DFT results

Nb3 S8 W1 (No. 160) by DFT-r2SCAN => rms Fermi velocity 2.78 10⁵ m/s, average in-plane plasma frequency (r2SCAN) 3.15 eV
Mg3Co2Ge3 (Cmcm) by DFT-r2SCAN => rms Fermi velocity 4.00 10⁵ m/s
Ca1 Cu2 Na1 O4 (No. 38) by DFT-r2SCAN => rms Fermi velocity 4.49 10⁵ m/s, r2SCAN plasma frequency spread Δω$_{p}$ (max − min) 4.61 eV
Na6 Sb1 Sn1 (No. 187) by DFT-r2SCAN => rms Fermi velocity 3.84 10⁵ m/s, ω$_{p}$,mid/ω$_{p}$,min 6.0